1. ordered Al0.25Ga0.75P0.5As0.25Sb0.25 (Pmm2): r²SCAN volume of the unit cell 183.1 Å³, number of atoms in the cell 8
2. Nb3Cu (Pm-3n): MS2 volume of the unit cell (8 atoms) 130.7 Å³, volume per atom 16.33 Å³
3. double perovskite Sr2TiMoO6 (Fm-3m): HSE06 volume of the unit cell 490.4 Å³, number of atoms in the cell 40
4. LaN (Pnma): r²SCAN volume of the unit cell (8 atoms) 149.5 Å³, volume per atom 18.69 Å³
5. lonsdaleite Ge: Tersoff (force field) volume of the unit cell 90.51 Å³, number of atoms in the cell 4, volume per atom 22.63 Å³
6. Sr2HFBr2 (P-4m2): r²SCANh volume of the unit cell 130.7 Å³, number of formula units Z 1
7. Sr2YBiSe5 (C2/m): r²SCAN volume of the unit cell 1144 Å³, number of atoms in the cell 36
8. α-PtO2 (P-3m1): HSE06+D3 volume of the unit cell 33.90 Å³, number of atoms in the cell 3
9. Sc2S3 (R-3c): PBEsol volume of the unit cell (hexagonal axes) 618.1 Å³, number of atoms in the cell 30
10. rhombohedral AgBiSe2: revPBE+D3(BJ) volume of the unit cell (hexagonal axes) 283.5 Å³, number of atoms in the cell 12
11. KBa4Be4V2O6(BO3)4ICl2 (P4_2nm): PBEsol volume of the unit cell 1050 Å³, number of formula units Z 2, volume per atom 14.58 Å³
12. HgZnS2 (Cm): PET-OMAD-S (machine-learned potential) volume of the unit cell 529.5 Å³, number of formula units Z 6
13. SmHfTaO6 (P2_12_12_1): HSE06 volume of the unit cell (36 atoms) 461.2 Å³
14. Hg2TeS (P4/mmm): PET-OMat-S (machine-learned potential) volume of the unit cell 103.2 Å³, number of formula units Z 1
15. ordered ZrTaSi0.25Ge0.75 (Pm): PET-OMAD-S (machine-learned potential) volume of the unit cell (12 atoms) 214.9 Å³
16. GaInN2 (R-3m): PBEsol volume of the unit cell (hexagonal axes) 131.8 Å³, number of formula units Z 3
17. K2NaAu3C6 (C2/m): PET-OMat-S (machine-learned potential) volume of the unit cell (24 atoms) 550.5 Å³, volume per atom 22.94 Å³
18. ordered Al0.5Ga0.5As (P3m1): LDA volume of the unit cell (4 atoms) 90.34 Å³
19. cooperite (PtS): optB88-vdW volume of the unit cell (4 atoms) 76.35 Å³, volume per atom 19.09 Å³
20. ZrMoN2 (P-3m1): PBEsol volume of the unit cell (4 atoms) 43.43 Å³
21. TaWS4 (Pmmn): r²SCAN+rVV10 volume of the unit cell 223.9 Å³, number of formula units Z 2, volume per atom 18.66 Å³
22. Sr5CaAl2O8F2 (Fmm2): r²SCAN volume of the unit cell 991.4 Å³, number of atoms in the cell 72, volume per atom 13.77 Å³
23. VFeSb (F-43m): PBEsol volume of the unit cell 187.8 Å³, number of atoms in the cell 12
24. BaPt2In2 (I4/mmm): AM05 volume of the unit cell (Z = 2) 236.6 Å³